compound & space group & functional & Re ε$_{r}$ at 633 nm wavelength & ε$_{2}$ at 633 nm \\
\hline
Rh$_{5}$Be$_{6}$Zn intermetallic & Immm, orthorhombic & r²SCAN & 0.92 & 18 \\
Sr3Zn2In & P4/mmm & r²SCAN & -7.6 & 13 \\
Ba$_{2}$HfAs$_{3}$ (barium hafnium arsenide) & Cmcm, orthorhombic & r²SCAN+rVV10 & 9.1 & 6.3 \\
MgGa intermetallic & Pmma, orthorhombic & r²SCAN & -24 & 13 \\
Ti$_{5}$Ga$_{2}$P$_{2}$ (titanium gallium phosphide) & Cmce, orthorhombic & r²SCAN & 3.0 & 20 \\
Mg$_{3}$Au$_{3}$Zn$_{2}$ intermetallic & Immm, orthorhombic & r²SCAN & -22 & 14 \\
YSc$_{2}$GaC (yttrium scandium gallium carbide) & P4/mmm, tetragonal & r²SCAN & 16 & 19 \\
Sc6Co2Ge & Immm & r²SCAN & 1.9 & 21 \\
Sc$_{2}$MgGaN (scandium magnesium gallium nitride) & P4/mmm, tetragonal & r²SCAN & 9.1 & 15 \\
Sc$_{3}$Ni$_{4}$Sn$_{2}$ intermetallic & P$\bar{3}$m1, trigonal & r²SCAN & 3.1 & 16 \\
Y$_{2}$IrZnC (yttrium iridium zinc carbide) & P4/mmm, tetragonal & r²SCAN & -0.26 & 18 \\
Rh$_{3}$BiH (rhodium bismuth hydride) & Pm$\bar{3}$m, cubic & r²SCAN & 23 & 69 \\
NiCu$_{2}$Zn$_{9}$ intermetallic & P$\bar{1}$, triclinic & r²SCAN & -15 & 25 \\
Ag$_{5}$Zn$_{6}$Al intermetallic & Immm, orthorhombic & r²SCAN & -21 & 20 \\
Mn4ZnAlC2 & P-6m2 & r²SCAN & 5.2 & 20 \\
YTi$_{4}$Rh$_{5}$ intermetallic & P4/mmm, tetragonal & r²SCAN & 3.6 & 17 \\
Pt$_{5}$Ge (platinum germanide) & C2/m, monoclinic & r²SCAN & -9.4 & 25 \\
Fe$_{2}$NiAl intermetallic & Immm, orthorhombic & r²SCAN & -5.9 & 14 \\
AgZnGa$_{3}$ intermetallic & Cmcm, orthorhombic & r²SCAN & -29 & 41 \\
In$_{8}$As (indium arsenide) & I4/mmm, tetragonal & r²SCAN & -35 & 24 \\
Ag2MgAlTe4 & I-4 & r²SCAN+rVV10 & 4.8 & 0.98 \\
HfTi$_{2}$Si$_{2}$ (hafnium titanium silicide) & P4/mbm, tetragonal & r²SCAN & 3.5 & 20 \\
La$_{3}$Pt intermetallic & Pnma, orthorhombic & r²SCAN & -12 & 18 \\
NdIrIn$_{2}$ intermetallic & Cmcm, orthorhombic & r²SCAN & 3.6 & 20 \\